* K4Ba2SnP4 (Cc): r2SCAN + SOC spin splitting of the valence band 13 meV, valence-band spin-splitting coefficient α 0.14 eV Å, CB spin splitting 0.00 meV
* TlSr2Nb3O10 (P4/mmm, no. 123): r2SCAN + SOC spin splitting of the valence band 0.00 meV, valence-band spin-splitting coefficient α 0.00 eV Å, CB spin splitting 0.00 meV, spin-splitting coefficient α for conduction electrons 0.00 eV Å
* RbKSnCl4 (I4mm, no. 107): r2SCAN + SOC spin splitting of the valence band 0.00 meV, valence-band spin-splitting coefficient α 0.20 eV Å, CB spin splitting 10 meV, spin-splitting coefficient α for conduction electrons 0.48 eV Å
* cadmium telluride (CdTe) (R-3m, no. 166): r2SCAN + SOC spin splitting of the valence band 0.00 meV, valence-band spin-splitting coefficient α 0.00 eV Å, CB spin splitting 0.00 meV, spin-splitting coefficient α for conduction electrons 0.00 eV Å
* C16H28Mg3N2O24 (P-1, no. 2): r2SCAN + SOC spin splitting of the valence band 0.00 meV, valence-band spin-splitting coefficient α 0.00 eV Å, CB spin splitting 0.00 meV, spin-splitting coefficient α for conduction electrons 0.00 eV Å
* C11H17NO (C2): r2SCAN + SOC spin splitting of the valence band 0.00 meV, CB spin splitting 0.00 meV
* Hf2ON2 (P1, no. 1): r2SCAN + SOC spin splitting of the valence band 16 meV, CB spin splitting 0.00 meV
* LiV2O6H (C2/c, no. 15): r2SCAN + SOC spin splitting of the valence band 0.00 meV, valence-band spin-splitting coefficient α 0.00 eV Å, CB spin splitting 0.00 meV, spin-splitting coefficient α for conduction electrons 0.00 eV Å
* C12H16CaK2N12O16 (C2/m): r2SCAN + SOC spin splitting of the valence band 0.00 meV, valence-band spin-splitting coefficient α 0.00 eV Å, CB spin splitting 0.00 meV, spin-splitting coefficient α for conduction electrons 0.00 eV Å
* C6H6N2O2 (P21/c, no. 14): r2SCAN + SOC spin splitting of the valence band 0.00 meV, valence-band spin-splitting coefficient α 0.00 eV Å, CB spin splitting 0.00 meV, spin-splitting coefficient α for conduction electrons 0.00 eV Å
* Tl4Sb2O5 (Cm, no. 8): r2SCAN + SOC spin splitting of the valence band 5 meV, valence-band spin-splitting coefficient α 0.10 eV Å, CB spin splitting 0.00 meV, spin-splitting coefficient α for conduction electrons 0.08 eV Å
* CaCu2O4 (I41/a, no. 88): r2SCAN + SOC spin splitting of the valence band 0.00 meV, valence-band spin-splitting coefficient α 0.00 eV Å, CB spin splitting 0.00 meV, spin-splitting coefficient α for conduction electrons 0.00 eV Å
* Rb2Y2SeS3 (P3m1, no. 156): r2SCAN + SOC spin splitting of the valence band 0.00 meV, CB spin splitting 0.00 meV
* PbI2 (P63mc): r2SCAN + SOC spin splitting of the valence band 0.00 meV, CB spin splitting 0.00 meV
* cesium tellurite (Cs2TeO3) (P321, no. 150): r2SCAN + SOC spin splitting of the valence band 0.00 meV, CB spin splitting 0.00 meV
* C14H16O2 (P-1, no. 2): r2SCAN + SOC spin splitting of the valence band 0.00 meV, valence-band spin-splitting coefficient α 0.00 eV Å, CB spin splitting 0.00 meV, spin-splitting coefficient α for conduction electrons 0.00 eV Å
* Sb2O3 (C2/m): r2SCAN + SOC spin splitting of the valence band 0.00 meV, valence-band spin-splitting coefficient α 0.00 eV Å, CB spin splitting 0.00 meV, spin-splitting coefficient α for conduction electrons 0.00 eV Å
* RbSe2IO8 (C2/m): r2SCAN + SOC spin splitting of the valence band 0.00 meV, valence-band spin-splitting coefficient α 0.00 eV Å, CB spin splitting 0.00 meV, spin-splitting coefficient α for conduction electrons 0.00 eV Å
* Li2TlSb (Fm-3m, no. 225): r2SCAN + SOC spin splitting of the valence band 0.00 meV, valence-band spin-splitting coefficient α 0.00 eV Å, CB spin splitting 0.00 meV, spin-splitting coefficient α for conduction electrons 0.00 eV Å
* Nb3SeBr3Cl4 (P3m1, no. 156): r2SCAN + SOC spin splitting of the valence band 0.00 meV, CB spin splitting 0.00 meV
* Rb2TlNbS4 (I-4, no. 82): r2SCAN + SOC spin splitting of the valence band 0.00 meV, CB spin splitting 4 meV, spin-splitting coefficient α for conduction electrons 0.14 eV Å
* C13H8Br3NO (P-1, no. 2): r2SCAN + SOC spin splitting of the valence band 0.00 meV, valence-band spin-splitting coefficient α 0.00 eV Å, CB spin splitting 0.00 meV, spin-splitting coefficient α for conduction electrons 0.00 eV Å
* NaTlCa2Cl8 (P2/m, no. 10): r2SCAN + SOC spin splitting of the valence band 0.00 meV, valence-band spin-splitting coefficient α 0.00 eV Å, CB spin splitting 0.00 meV, spin-splitting coefficient α for conduction electrons 0.00 eV Å
* Rb2TlAlF6 (Fm-3m, no. 225): r2SCAN + SOC spin splitting of the valence band 0.00 meV, valence-band spin-splitting coefficient α 0.00 eV Å, CB spin splitting 0.00 meV, spin-splitting coefficient α for conduction electrons 0.00 eV Å